[DFT (LDA)] tetragonal WSi₂ (I4/mmm, tetragonal), Ta substitutional on W (Ta_W), (001)-oriented, in-plane biaxial strain of -3.6%, 1 of 9 sites doped: density of states within about 0.4 eV of the Fermi level = 0.183 states/eV per atom
[WC] B1 ScN: density of states within about 0.4 eV of the Fermi level = 0.039 states/eV per atom